Simulation summary

According to r²SCAN, NaCuS (P63/mmc) (remark: the crystal is unstable) has a reaction energy for loss of solid sulfur of 0.96 eV per S atom.

According to r2SCAN+rVV10, Ca2Y2S5 (P4/m) (remark: the crystal is unstable) has a reaction energy for loss of solid sulfur of 1.13 eV per S atom.